Calculated properties

Task: estimate the r2SCAN+rVV10 with HSE06 band edges result for a missing hydrogen atom (v_{H}) in C10H16N2O7 (P1) (Wyckoff 1a, (x, y, z) = (0.67, 0.71, 0.48), μi fixed by the compound's decomposition products) (remark: further charges may be stable).
Answer: formation energy in the +1 charge state with the Fermi level at the valence band maximum 0.60 eV, formation energy in the 0 charge state with the Fermi level at the valence band maximum 2.12 eV and formation energy in the -1 charge state with the Fermi level at the valence band maximum 3.48 eV

Q: What does r2SCAN+rVV10 with HSE06 band edges give for an aluminum antisite on the selenium site (Al_{Se}) in Mg2Al2Se5 (P-3m1) (2d (1/3, 2/3, z) with z = 0.4, growth limit where the defect's ΔHf is lowest)?
A: The formation energy in the -3 charge state with the Fermi level at the valence band maximum is 7.77 eV.